Calculated properties

| formula | space group | system | theory | mean frequency-normalised phonon broadening at room temperature from Boltzmann transport with the PBEsol functional [%] | fraction of lattice thermal conductivity due to wave-like tunneling at room temperature from the Boltzmann transport equation with PBEsol [%] |
|---|---|---|---|---|---|
| Ni2GeO4 | Fd-3m | temperature: 300 | Boltzmann equation in PBEsol | 0.97 | 2.35 |